DFT results

* SrTa2O6 [C2/m], +0.5% biaxial strain in the (100) plane: DFT-PBEsol direction-averaged hole mass m<sub>h</sub> (harmonic mean) 1.183 mₑ, energy relative to the unstrained structure 0.334 meV/atom, half-trace of the in-plane stress tensor (compression negative) 0.971 GPa
* ScWN<sub>3</sub> [R3c, rhombohedral], tungsten-on-scandium antisite defect (W<sub>Sc</sub>), chemical potentials set by the host's decomposition products: r2SCAN with HSE06 band edges (remark: further charges may be stable) formation energy E<sub>f</sub> of the defect with charge +3 for a Fermi level at the top of the valence band -4.78 eV, formation energy E<sub>f</sub> of the defect with charge +2 for a Fermi level at the top of the valence band -2.36 eV
* Gd3Ga5O12 [Ia-3d]: vdW-DF2 formation energy from the elements -2.70 eV/atom
* InNb4S8 [P63/mmc]: DFT (r2SCAN) In 5s contribution to N(E<sub>F</sub>) in states per eV per In atom 0.15, In 5p contribution to N(E<sub>F</sub>) in states per eV per In atom 0.035, Nb 4d contribution to N(E<sub>F</sub>) in states per eV per Nb atom 0.73, S 3p contribution to N(E<sub>F</sub>) in states per eV per S atom 0.083
* Bi<sub>3</sub>As [R3m, rhombohedral]: r2SCAN+rVV10 stiffness coefficient c<sub>11</sub> 89.7 GPa, stiffness coefficient c<sub>12</sub> 31.7 GPa, stiffness coefficient c<sub>13</sub> 26.7 GPa, stiffness coefficient c<sub>33</sub> 37.3 GPa, stiffness coefficient c<sub>44</sub> 16.2 GPa, stiffness coefficient c<sub>14</sub> 11.2 GPa
* HfP<sub>2</sub>O<sub>7</sub> (hafnium pyrophosphate) [Pnnm, orthorhombic]: DFT (r2SCAN) electron effective mass for density of states calculations 0.84 mₑ, N<sub>C</sub> (300 K) 1.9e+19 per cm³, energy difference between the first and second conduction bands 0.18 eV, effective mass of a hole (m*<sub>h</sub>) 2.8 mₑ, hole DOS effective mass 3.3 mₑ, effective density of states in the valence band at 300 K 1.5e+20 per cm³
* C<sub>14</sub>H<sub>18</sub>N<sub>4</sub>O<sub>12</sub>Zn [P-1, triclinic]: r2SCAN+rVV10 shear modulus G 8.5 GPa, Young's modulus (Y) 22.3 GPa, Poisson ratio (ν) 0.31, mass per unit volume 1.90 g cm⁻³, incompressibility K 17.4 GPa, elastic anisotropy index Aᵁ 7.1
* BSF [P3m1, trigonal]: r2SCAN+D3(BJ) (remark: without LO-TO splitting) highest Γ-point phonon frequency 1217 cm^-1
* LiGaUCl<sub>6</sub> [P-31c, trigonal]: r2SCAN+U effective density of states in the valence band at 300 K 3e+19 per cm³, energy separation to the next valence band of the same spin 0.00 eV, depth of the opposite-spin valence-band top below the VBM 0.40 eV
* Rh<sub>3</sub>In [P6<sub>3</sub>/mmc, hexagonal]: DFT (r2SCAN) NN Rh–Rh separation 2.72 Å, shortest Rh–In bond length 2.78 Å
* Au<sub>5</sub>Cu<sub>4</sub> [I4/mmm, tetragonal]: EAM (force field) (remark: doubtful: it relaxed to a cell whose proportions differ from the given one's by over 8%) minimum optical phonon frequency ω<sub>min</sub> at the Γ point (imaginary modes negative) 70.42 cm^-1
* PtAu<sub>8</sub> [I4/mmm, tetragonal]: DFT (r2SCAN) number of 5d electrons per platinum atom in filled states 9.2, barycentre of the filled part of the Pt 5d band referenced to the Fermi energy -2.39 eV, number of 5d electrons per gold atom in filled states 9.8, barycentre of the filled part of the Au 5d band referenced to the Fermi energy -4.22 eV
* Sc<sub>3</sub>Ni<sub>8</sub>Ge [R3m, rhombohedral]: DFT (r2SCAN) electric field gradient V<sub>zz</sub> at Ge -0.06 ×10²¹ V/m², asymmetry parameter of the electric field gradient at Ge 0.00, Ge quadrupolar coupling magnitude 0.287 MHz, highest Ge NQR frequency 0.048 MHz
* Cu2ZnSiTe2Se2 [C2]: r2SCAN + SOC (remark: The undoped crystal's own electrons and holes change the coefficient by 10 μV/K or more up to 10¹⁸ per cm³ at 600 K and up to 10¹⁹ at 900 K, and the second set's often at heavier doping and lower temperature too. Those values, of which some even have their sign reversed, hang on the gap, and on giving electrons and holes the same relaxation time. r2SCAN usually makes a gap too narrow. HSE06 gives these bands a gap of 1.24 eV) intrinsic σ/τ at 600 K 0.0079 ×10¹⁸ per Ω m s, intrinsic σ/τ at 900 K 0.13 ×10¹⁸ per Ω m s
* Zn<sub>2</sub>Si<sub>2</sub>SbAs<sub>3</sub> [C2, monoclinic]: HSE06 + SOC Seebeck coefficient at zero doping and 900 K with 1/τ(E) ∝ DOS(E) -507 uV/K
* Mg<sub>2</sub>CdTe<sub>3</sub> [Cc, monoclinic], temperature: 300, mass of: Mg, mass: 112.4: Boltzmann equation in r2SCAN, with Mg's mass set to 112.4 four-phonon contribution to the total scattering rate of heat-carrying phonons at 300 K with one element's mass modified (BTE, r2SCAN) 20.9 %, phonon MFP at 50% κ<sub>L</sub> accumulation at 300 K from the r2SCAN BTE with the atomic mass of one element modified 154.7 nm, κ<sub>L</sub> along a at 300 K (BTE, r2SCAN, one element's mass modified) 6.21 W/m·K, b-direction κ<sub>ph</sub> at 300 K from the Peierls–Boltzmann equation at the r²SCAN level, with one element assigned a different atomic mass 6.09 W/m·K, c-axis lattice thermal conductivity at 300 K from the Boltzmann transport equation in r2SCAN with the atomic mass of one element altered 6.37 W/m·K
* Na<sub>2</sub>PtH<sub>6</sub> [Fm-3m, cubic], platinum monovacancy (V<sub>Pt</sub>): r2SCAN with HSE06 band edges number of unpaired electrons per defect of charge +2 0.00, number of unpaired electrons per defect of charge +1 1, number of unpaired electrons per defect of charge 0 0.00
* VFeRuSi [F-43m, cubic]: DFT (r2SCAN) number of 3p electrons per silicon atom in filled states 3.0, barycentre of the filled part of the Si 3p band referenced to the Fermi energy -4.90 eV
* Li<sub>5</sub>BrO<sub>6</sub> [C2/m, monoclinic]: r2SCAN shifted to the HSE06 gap direct absorption edge (α = 1 μm⁻¹) 3.89 eV, theoretical absorption onset relative to the band gap 0.49 eV, direct absorption edge (α = 10 μm⁻¹) 4.16 eV, absorption coefficient at 589 nm from direct transitions 0.00 per μm, ideal solar cell efficiency η (thickness L = 0.5 μm, direct absorption) 0.2 %
* KFeScS3 [P21/m]: DFT (r2SCAN) formation energy from the elements -1.54 eV/atom
* InGa<sub>4</sub>AlN<sub>6</sub> [P3, trigonal], -1.5% uniaxial deformation along [0001]: HSE12s optical reflectivity at a wavelength of 589 nm 14.85 %, refractive index at 589 nm 2.254, k (589 nm) 0.000, refractive index at 193 nm 2.781, k (193 nm) 0.697
* Y<sub>6</sub>AsTe<sub>5</sub> [C2/m, monoclinic]: r2SCAN+rVV10 stiffness coefficient c<sub>44</sub> 51.9 GPa, stiffness coefficient c<sub>55</sub> 51.6 GPa, stiffness coefficient c<sub>66</sub> 33.6 GPa, stiffness coefficient c<sub>15</sub> -22.3 GPa, stiffness coefficient c<sub>25</sub> 22.1 GPa, stiffness coefficient c<sub>35</sub> 0.7 GPa
* Ca8Sb4H2O [I4/mmm]: DFT (r2SCAN) m<sub>h</sub>* (ab plane) 1.1 mₑ, hole effective mass along the c axis 0.23 mₑ
* CaMg2Pd3 [P4/mmm]: DFT (r2SCAN) plasma frequency ω<sub>p</sub> 6.04 eV, root-mean-square Fermi velocity 8.28 ×10⁵ m/s, λ × ρ<sub>0</sub> 11.7 ×10⁻¹⁶ Ω m², minimum unscreened plasma frequency 5.89 eV, max. plasma freq. 6.12 eV, resistivity × MFP along the best axis 11.0 ×10⁻¹⁶ Ω m²